First-principles data

compound & space group & method & abs. cross section per particle volume (small sphere in water, 400–700 nm) [μm²/μm³] & abs. cross section per particle volume (small sphere in water, 700–1350 nm) [μm²/μm³] \\
\hline
NaSr2 & I4/mmm & r²SCAN & 97 & 5.3 \\
Y3Mg2Pt3 & P6_3/mcm & r²SCAN & 23 & 4.5 \\
Sc5Cu4Zn & P4/mmm & r²SCAN & 24 & 10 \\
MgAuZn11 & C2/m & r²SCAN & 7.1 & 2.2 \\